{"compound": "HfFe2Al", "space_group": "P4/mmm", "method": "SevenNet-0 (machine-learned potential)", "enthalpy of formation [eV atom⁻¹]": -0.34}
{"compound": "GaAs", "system": "carbon incorporated on the arsenic sublattice neighboring an arsenic-on-gallium antisite defect", "method": "HSE06", "defect magnetic moment μ in the q = +1 state [Bohr magnetons]": 0, "defect magnetic moment μ in the q = 0 state [Bohr magnetons]": 1, "defect magnetic moment μ in the q = -1 state [Bohr magnetons]": 0}
{"compound": "orthorhombic La₂YPdPt₂Sn₃", "space_group": "No. 38", "method": "r²SCAN", "lightness (L*)": 76, "CIE 1976 a* coordinate": 4, "CIE b*": 2, "CIE 1976 a,b chroma": 4}
{"compound": "monoclinic Pt₅Au", "space_group": "No. 12", "method": "r²SCAN", "platinum 5d occupation number per atom": 9.0, "EF-referenced center of mass of the occupied Pt 5d partial DOS [eV]": -3.20, "gold 5d occupation number per atom": 9.7, "EF-referenced center of mass of the occupied Au 5d partial DOS [eV]": -4.40}
{"compound": "orthorhombic In₅N₂Sb₃", "space_group": "No. 44", "system": "uniaxial strain ∥ [010]: -1.6%", "method": "PBEsol", "average DOS within approximately ±0.2 eV of the Fermi level [states/eV per atom]": 0.240, "E_strain [meV per atom]": 2.069, "uniaxial normal stress (compression negative) [GPa]": -1.560}
{"compound": "orthorhombic Ca₂CuAlO₅", "space_group": "No. 46", "method": "r²SCAN", "phonon free energy Fph(50 K) [meV per atom]": 67, "phonon free energy Fph(100 K) [meV per atom]": 66, "phonon free energy Fph(200 K) [meV per atom]": 58, "phonon free energy Fph(298 K) [meV per atom]": 43, "phonon free energy Fph(600 K) [meV per atom]": -40, "phonon free energy Fph(1000 K) [meV per atom]": -204}
{"compound": "rhombohedral gallium oxide (101̄1) on yttrium orthoaluminate (110)", "method": "r²SCAN+rVV10", "work of separation (WoS) [J/m^2]": 2.90, "closest atomic contact across the interface [angstrom]": 1.85, "interface dipole potential step ΔV [eV]": 1.00}
{"compound": "monoclinic Ba₃AgZn₃", "space_group": "No. 12", "method": "r²SCAN", "remark": "metallic, and in good metals electrons carry most of the heat", "bulk/shear modulus ratio": 5.03, "vl [km/s]": 2.37, "sound velocity vT (shear mode) [km/s]": 0.94, "mean sound velocity vm [km/s]": 1.07, "Debye temperature θD [K]": 99, "glass limit of κ_lat [W/mK]": 0.23}
{"compound": "monoclinic Li₂MgPdO₄", "space_group": "No. 10", "method": "r²SCAN shifted to the HSE06 gap", "principal refractive index at 589 nm (40° from a)": 2.28, "refractive index along the b axis at 589 nm": 2.46, "RI at 589 nm (21° from the c axis)": 2.52}
{"compound": "SrMg2(PO4)2", "space_group": "P-3", "method": "r²SCAN", "RMS displacement per Cartesian direction of O atoms at 0 K [pm]": 6.4, "RMS displacement per Cartesian direction of O atoms at 300 K [pm]": 12.0, "RMS displacement per Cartesian direction of Mg atoms at 0 K [pm]": 5.2, "RMS displacement per Cartesian direction of Mg atoms at 300 K [pm]": 9.5, "RMS displacement per Cartesian direction of P atoms at 0 K [pm]": 4.3, "RMS displacement per Cartesian direction of P atoms at 300 K [pm]": 8.7}
{"compound": "monoclinic CuPt₂S₄", "space_group": "No. 10", "system": "chlorine incorporated on the sulfur sublattice, Wyckoff position 2m at (0.25, 0, 0.76), chemical-potential limit giving the lowest defect formation energy", "method": "r²SCAN with HSE06 band edges", "defect formation energy at mid-gap [eV]": 0.83}
{"compound": "tetragonal KAgBr₂", "space_group": "No. 129", "method": "DD-r²SCANH", "computed E_gap [eV]": 4.33}
{"compound": "rhombohedral YbOCl", "space_group": "No. 166", "method": "r²SCAN+rVV10", "O-site Vzz [×10²¹ V/m²]": -1.52, "O-site field-gradient asymmetry parameter": 0.00, "unsigned quadrupole coupling constant (QCC) of O [MHz]": 0.940, "highest ν_NQR(O) [MHz]": 0.282, "Cl-site Vzz [×10²¹ V/m²]": 2.03, "Cl-site field-gradient asymmetry parameter": 0.00}
{"compound": "HfTa3Ga2", "space_group": "Fmm2", "method": "r²SCAN", "average volume per atom [Å³ per atom]": 17.3}
{"compound": "Fe5Si3", "space_group": "Pbam", "method": "r²SCAN", "magnetization M [μB/atom]": 0.00, "measured": "Fe5Si3 (D8_8 (Mn5Si3 type), P63/mcm): saturation moment per atom 0.606 μB (0 K)"}
{"compound": "Fr2NiSe2", "space_group": "Immm", "method": "r²SCAN+rVV10", "computed E_gap [eV]": 0.72}
{"compound": "monoclinic Ca₃Mg₃Zn", "space_group": "No. 11", "method": "r²SCAN", "partial DOS of Ca 3d states at EF per eV and Ca atom": 0.62, "partial DOS of Zn 3d states at EF per eV and Zn atom": 0.004}
{"compound": "monoclinic HfO₂", "system": "niobium incorporated on the hafnium sublattice neighboring magnesium incorporated on the hafnium sublattice", "method": "PBE0", "transition level ε(-/2-) measured from the VBM [eV]": 4.66, "transition level ε(2-/3-) measured from the VBM [eV]": 5.42}
{"compound": "monoclinic V₈Al₃", "space_group": "No. 12", "method": "r²SCAN", "average volume per atom [Å³ per atom]": 13.8}
{"compound": "trigonal LaMgPd₂Ge₂", "space_group": "No. 164", "method": "r²SCAN", "ħω_p [eV]": 5.05, "vF,rms [×10⁵ m/s]": 6.21, "λ × ρ0 [×10⁻¹⁶ Ω m²]": 12.3, "lowest plasma frequency ωp [eV]": 4.13, "ħω_p (max) [eV]": 5.45, "ρλ along the most favorable axis [×10⁻¹⁶ Ω m²]": 10.7}
{"compound": "cubic Ti₂C", "space_group": "No. 227", "method": "r²SCAN", "mean on-site interatomic force constant (IFC) for Ti [N/m]": 231, "mean on-site interatomic force constant (IFC) for C [N/m]": 266}
{"compound": "tetragonal Ni₂Pd₆Ag", "space_group": "No. 139", "system": "u: 7.0, double counting: fixed, bands: r2scan, kelvin: 600", "method": "r²SCAN+DMFT at 600 K with U = 7 eV and a fixed double counting", "magnetic-ion character at the poorer band edge in DMFT, set to 0 if gapless or if a wide band determines the gap [%]": 0.00}
{"compound": "HfRuRhGa", "space_group": "F-43m", "method": "HSE06", "computed E_gap [eV]": 0.00}
{"compound": "cubic Cu₂O", "space_group": "No. 224", "system": "vacancy on the oxygen sublattice neighboring sodium incorporated on the copper sublattice", "method": "HSE06", "binding energy of the complex (positive means attraction) for Fermi energy at the valence band edge [eV]": -0.34, "binding energy of the complex (positive means attraction) for Fermi energy at mid-gap [eV]": -0.34, "binding energy of the complex (positive means attraction) for Fermi energy at the conduction band edge [eV]": -0.34, "binding energy of the complex (positive means attraction) for neutral defects [eV]": -0.34}
{"compound": "trigonal ThReBr", "space_group": "No. 164", "method": "HSE06", "computed E_gap [eV]": 0.00}
{"compound": "BaMg2As2O8", "space_group": "R-3", "method": "optB86b-vdW", "computed direct band gap [eV]": 3.894}
{"compound": "Ta on InAlP2(110)", "method": "r²SCAN", "γ_int [J/m^2]": -0.26}
{"compound": "rhombohedral Sn₂InN", "space_group": "No. 166", "method": "MACE-MPA-0 (machine-learned potential)", "Hill shear modulus [GPa]": 12.80, "Young's modulus E in the Hill approximation [GPa]": 35.16, "elastic constant C11 [GPa]": 73.86, "elastic constant C12 [GPa]": 43.00, "elastic constant C13 [GPa]": 29.07, "elastic constant C33 [GPa]": 70.34}
{"compound": "monoclinic K₂CO₃", "space_group": "No. 14", "method": "r²SCAN shifted to the HSE06 gap", "RI at 589 nm (29° from the c axis)": 1.47, "refractive index along the b axis at 589 nm": 1.57, "principal refractive index at 589 nm (20° from a)": 1.58, "measured": "refractive index 1.531 (monoclinic, at 589 nm)"}
{"compound": "AgAu3S2", "space_group": "R-3m", "system": "electrons", "method": "HSE06+SOC", "thermopower S with 1e+18 carriers/cm³ at 900 K [μV K⁻¹]": -578, "thermopower S with 1e+19 carriers/cm³ at 900 K [μV K⁻¹]": -384, "thermopower S with 1e+20 carriers/cm³ at 900 K [μV K⁻¹]": -224, "thermopower S with 1e+21 carriers/cm³ at 900 K [μV K⁻¹]": -126}
{"compound": "rhombohedral La₁₂Co₇Al", "space_group": "No. 148", "method": "r²SCAN", "average volume per atom [Å³ per atom]": 27.6}
{"compound": "cubic Rb₂MnSnCl₆", "space_group": "No. 225", "method": "r²SCAN+U+rVV10 shifted to the HSE06 gap", "E_onset (direct absorption, α = 10/μm) [eV]": 4.00, "coefficient of direct absorption for 589 nm light [per μm]": 0.00, "ideal solar cell efficiency η (thickness L = 0.5 μm, direct absorption) [%]": 1.0}